Calculated properties

orthorhombic Cs2CoSe2 (space group Ibam); r2SCAN+rVV10; calculated smallest direct gap 1.53 eV
trigonal AlSiCN (space group P3m1); r2SCANh; calculated smallest direct gap 5.49 eV; D_calc 3.26 g/cm³; energy above the lowest-energy combination of other phases 38 meV per atom
hexagonal K5LiAs2 (space group P63/mmc); HSE; calculated smallest direct gap 0.91 eV; bandgap calculated with spin–orbit coupling (SOC) 0.83 eV
antifluorite potassium hexabromorhenate(IV) (space group Fm-3m); HSE; calculated smallest direct gap 2.77 eV
CaCoRuO6 (space group P312); HSE; calculated smallest direct gap 1.27 eV
RaZn2As2 (space group I4/mmm); HSE; calculated smallest direct gap 0.95 eV; bandgap calculated with spin–orbit coupling (SOC) 0.36 eV; calculated lowest direct bandgap including spin-orbit interaction 0.84 eV
Ca2FeAsO6 (space group P4mm); HSE; calculated smallest direct gap 4.03 eV
tetragonal Y3Ge6N11 (space group P4bm); r²SCAN; calculated smallest direct gap 3.33 eV
monoclinic Rb3PrBi2Se6 (space group C2/m); HSE (remark: 4f levels left out); calculated smallest direct gap 2.62 eV
cubic Fr2TlLuF6 (space group Fm-3m); r²SCAN; calculated smallest direct gap 5.53 eV; bandgap calculated with spin–orbit coupling (SOC) 4.83 eV; calculated lowest direct bandgap including spin-orbit interaction 5.01 eV
orthorhombic LiMnIn2Br5 (space group Cmc21); r2SCAN+U+rVV10; calculated smallest direct gap 2.31 eV
monoclinic GeTeBr (space group C2/m); HSE; calculated smallest direct gap 1.70 eV; bandgap calculated with spin–orbit coupling (SOC) 1.27 eV; calculated lowest direct bandgap including spin-orbit interaction 1.57 eV